We ran DFT-PBEsol on Ti2MoCu intermetallic [P4/mmm, no. 123] and found that its V/N is 14.7 Å3/atom.
We ran r2SCAN+U on ZnMnWO6 (zinc manganese tungsten oxide) [P4_2nm, no. 102] (absolute temperature 600 K) and found that its median mean free path Λ of thermal energy carriers is 20 nm, its median heat-carrier speed is 3.4 km/s and its κ-weighted median phonon relaxation time is 5.6 ps.
We ran DFT-r2SCAN on Ti2FeCu intermetallic [P4/mmm, no. 123] and found that its Ti–Fe nearest-neighbor distance is 2.59 Å and its Ti–Cu nearest-neighbor distance is 2.66 Å.
When perovskite AlTi3C is calculated with DFT-PBEsol (remark: without LO-TO splitting), the maximum zone-center phonon frequency (no LO-TO splitting) is 709 1/cm.
We ran DFT-r2SCAN on Fe2Rh4ZnAl intermetallic [P4/mmm, no. 123] and found that its modulus of elasticity in shear is 112 GPa, its Young's modulus of elasticity is 286 GPa, its negative ratio of transverse to axial strain is 0.28, its density is 9.64 g/cm³, its bulk modulus is 216 GPa and its universal anisotropy index A^U is 0.16.
When Hf2SiO [P63/mmc] (+0.5% biaxial strain in the (0001) plane) is calculated with DFT-PBEsol, the lowest ω_opt(Γ) (< 0 if imaginary) is 60.50 1/cm.
We ran r2SCAN+U on TiTaO4 [I41md] (at 300 K) and found that its lattice component of thermal conductivity (κ_l) is 9.8 W m-1 K-1, its κ_lat without phonon-isotope scattering is 9.8 W m-1 K-1, its lattice thermal conductivity at a crystallite size of 100 nm is 6.0 W m-1 K-1, its phonon thermal diffusivity D_ph is 3.6 mm²/s, its constant-volume heat capacity is 2.75 MJ/(m³ K) and its anharmonic phonon line width in % of frequency (heat-capacity-weighted average) is 1.9.
When La2Mg4IrPt intermetallic [Amm2, no. 38] is calculated with DFT-r2SCAN, the spectral extent of optical hyperbolicity is 0.00 eV and the average interband ε₂ between 800 and 2500 nm is 33.